{"compound": "BBa2NO6", "space_group": "Pmmn", "system": "compare: mixture", "method": "PBE against the same mixture", "PBE decomposition energy Ed (compound minus competing-phase mixture) [meV atom⁻¹]": 82}
{"compound": "GaHfMo8", "space_group": "R-3m", "system": "compare: mixture", "method": "PBE against the same mixture", "PBE decomposition energy Ed (compound minus competing-phase mixture) [meV atom⁻¹]": 71}
{"compound": "MnNSbU", "space_group": "P4/nmm", "system": "compare: mixture", "method": "PBE against the same mixture", "PBE decomposition energy Ed (compound minus competing-phase mixture) [meV atom⁻¹]": 66}
{"compound": "pyrite-type magnesium peroxide", "system": "compare: mixture", "method": "PBE against the same mixture", "PBE decomposition energy Ed (compound minus competing-phase mixture) [meV atom⁻¹]": 117}
{"compound": "barium hydride fluoride", "space_group": "P4/nmm", "system": "compare: mixture", "method": "PBE against the same mixture", "PBE decomposition energy Ed (compound minus competing-phase mixture) [meV atom⁻¹]": 62}
{"compound": "half-Heusler BiNiY", "system": "compare: mixture", "method": "PBE against the same mixture", "PBE decomposition energy Ed (compound minus competing-phase mixture) [meV atom⁻¹]": -77}